Formula	Symmetry	experiment	Functional	Remark	Result
In₂SbTe₅	C2/m	-	r²SCAN+rVV10	-	crystal density 5.88 g cm⁻³; energy relative to the most stable decomposition products 61 meV/atom; E_coh per atom 2.82 eV atom⁻¹; DOS at EF 0.02 per eV per atom
GaAu₂Si₂	P-3m1	-	DFT-r2SCAN	-	crystal density 8.21 g cm⁻³; energy relative to the most stable decomposition products 123 meV/atom; E_coh per atom 3.78 eV atom⁻¹; DOS at EF 0.23 per eV per atom
Sr3Al5P	P-62m	-	DFT-r2SCAN	-	crystal density 3.17 g cm⁻³; energy relative to the most stable decomposition products 302 meV/atom; E_coh per atom 3.21 eV atom⁻¹; DOS at EF 0.35 per eV per atom
MgSr₂Ba₈	C2/m	-	DFT-r2SCAN	-	crystal density 3.26 g cm⁻³
a-AsTe (atomic ratio As:Te = 33:67)	-	-	r²SCAN+rVV10	a learned potential made the glass	volumetric mass density 5.45 g cm⁻³
cubic cadmium sulfide	F-43m	density 4.82 g/cm³ (cubic), a = 5.833 Å (zincblende)	DFT-PBEsol	-	crystal density 4.835 g cm⁻³; average nearest-neighbor distance ⟨dNN⟩ 2.526 Å; unit-cell parameter a 5.833 Å; average Cd-site bond length (4 nearest neighbors) 2.526 Å
MoV₇Cu₈O₃₂	P1	-	r²SCAN+U+rVV10	-	crystal density 4.74 g cm⁻³; energy relative to the most stable decomposition products 125 meV/atom
LaNi2O3(NO2)	P-1	-	r²SCAN+U	-	crystal density 4.91 g cm⁻³; energy relative to the most stable decomposition products 135 meV/atom